Calculated properties

Y4FeAu [C2/c] | r2SCAN | energy above hull: 125 meV/atom | cohesive energy: 4.33 eV/atom | states at Fermi level: 0.74 per eV per atom | unenhanced Sommerfeld coefficient: 10.44 mJ/(mol K²) | density: 6.34 g/cm³ | formation energy with spin-orbit coupling: -0.248 eV/atom
Mg3Rh2Ga3 [Cmcm] | r2SCAN | energy above hull: 65 meV/atom | cohesive energy: 3.54 eV/atom | states at Fermi level: 0.44 per eV per atom | unenhanced Sommerfeld coefficient: 8.40 mJ/(mol K²) | density: 6.14 g/cm³
MgIrCuIn [F-43m] | r2SCAN | energy above hull: 90 meV/atom | cohesive energy: 4.00 eV/atom | states at Fermi level: 0.39 per eV per atom | unenhanced Sommerfeld coefficient: 3.68 mJ/(mol K²) | density: 10.37 g/cm³ | formation energy with spin-orbit coupling: -0.205 eV/atom
Rh2(SO4)3 [R-3] | r2SCAN | vibrational entropy (50 K): 17 J/(mol K) | vibrational entropy (100 K): 65 J/(mol K) | vibrational entropy (200 K): 170 J/(mol K) | vibrational entropy (298 K): 262 J/(mol K) | vibrational entropy (600 K): 483 J/(mol K) | vibrational entropy (1000 K): 678 J/(mol K)
H2SeO4 [P212121] | r²SCAN+rVV10 | vibrational entropy (100 K): 38.5 J/(mol K) | vibrational entropy (200 K): 81.2 J/(mol K) | vibrational entropy (298 K): 116.2 J/(mol K) | vibrational entropy (600 K): 198.8 J/(mol K) | vibrational entropy (1000 K): 272.3 J/(mol K)
BaZrTeO6 [P-31c] | r2SCAN | vibrational entropy (50 K): 21.6 J/(mol K) | vibrational entropy (100 K): 60.3 J/(mol K) | vibrational entropy (200 K): 132.3 J/(mol K) | vibrational entropy (298 K): 193.5 J/(mol K) | vibrational entropy (600 K): 327.6 J/(mol K) | vibrational entropy (1000 K): 436.5 J/(mol K)
Cu3Sn with iron occupying 6 out of 30 copper sites | r2SCAN | volume change on forming from the elements: -9.41 % | heat of formation: 0.0202 eV/atom | energy above competing phases: 0.047 eV/atom
strontium pernitride (SrN2) [I4/mmm] | r2SCAN | entropy at 298.15 K: 71.85 J/(mol K)
Mn3Fe2Si3 [P63/mcm] | r2SCAN | energy above hull: 0.0 meV/atom | cohesive energy: 4.49 eV/atom | states at Fermi level: 0.39 per eV per atom | unenhanced Sommerfeld coefficient: 7.36 mJ/(mol K²) | density: 6.15 g/cm³
RhPd5Au6 [Immm] | r2SCAN | energy above hull: 74 meV/atom | cohesive energy: 3.90 eV/atom | states at Fermi level: 0.73 per eV per atom | unenhanced Sommerfeld coefficient: 20.6 mJ/(mol K²) | density: 15.63 g/cm³ | formation energy with spin-orbit coupling: -0.039 eV/atom
CsCd2 [Imma] | r2SCAN | energy above hull: 59 meV/atom | cohesive energy: 0.97 eV/atom | states at Fermi level: 0.67 per eV per atom | unenhanced Sommerfeld coefficient: 4.71 mJ/(mol K²) | density: 5.33 g/cm³
Fe2VS4 [P-1] | r2SCAN | energy above hull: 71 meV/atom | cohesive energy: 4.42 eV/atom | states at Fermi level: 0.44 per eV per atom | unenhanced Sommerfeld coefficient: 7.28 mJ/(mol K²) | density: 4.16 g/cm³
La6ZnAl3 [P21/m] | r2SCAN | energy above hull: 48 meV/atom | cohesive energy: 3.89 eV/atom | states at Fermi level: 0.79 per eV per atom | unenhanced Sommerfeld coefficient: 18.7 mJ/(mol K²) | density: 5.66 g/cm³
AuInGa2 [R3m] | r2SCAN | energy above hull: 134 meV/atom | cohesive energy: 2.94 eV/atom | states at Fermi level: 0.32 per eV per atom | unenhanced Sommerfeld coefficient: 3.04 mJ/(mol K²) | density: 8.84 g/cm³ | formation energy with spin-orbit coupling: -0.077 eV/atom
Ag2CoCr2S6 [C2/m] | r2SCAN | vibrational entropy (50 K): 42 J/(mol K) | vibrational entropy (100 K): 103 J/(mol K) | vibrational entropy (200 K): 223 J/(mol K) | vibrational entropy (298 K): 315 J/(mol K) | vibrational entropy (600 K): 494 J/(mol K) | vibrational entropy (1000 K): 631 J/(mol K)
NiFe2Se4 [C2/m] | PBEsol+DMFT | electronic heat capacity coefficient γ: 34.398 mJ/(mol K²)